Computed values

Calculations on Sn₃(PO₄)F₃ [R3] with r2SCAN meta-GGA (remark: signs depend on the cell's orientation) yield a r51 (ionic) of -3.53 pm/V, a r11 (ionic) of 2.66 pm/V, a r33 (ionic) of -3.24 pm/V, a r41 (ionic) of -2.66 pm/V, a r13 (ionic) of 1.50 pm/V and a r22 (ionic) of -1.07 pm/V.
Calculations on Bi₁₄O₁₆(SeO₄)₅ [C2] with r2SCAN meta-GGA (remark: signs depend on the cell's orientation) yield a r32 (ionic) of 1.42 pm/V, a r43 (ionic) of 0.85 pm/V, a r22 (ionic) of 0.56 pm/V, a r41 (ionic) of 0.61 pm/V, a r52 (ionic) of 0.38 pm/V and a r61 (ionic) of -0.39 pm/V.
Calculations on ordered BeSn₀.₅Si₀.₅As₂ [I4̄] with r2SCAN meta-GGA (remark: signs depend on the cell's orientation) yield a r63 (ionic) of 0.07 pm/V, a r41 (ionic) of 0.47 pm/V, a r51 (ionic) of -0.03 pm/V and a r13 (ionic) of -0.13 pm/V.
With r2SCAN meta-GGA, we obtain for ferroelectric tin thiohypodiphosphate (remark: signs depend on the cell's orientation) a r21 (ionic) of -28.9 pm/V, a r51 (ionic) of 10.1 pm/V, a r33 (ionic) of 5.82 pm/V, a r42 (ionic) of 6.21 pm/V, a r62 (ionic) of -4.36 pm/V and a r31 (ionic) of -3.50 pm/V.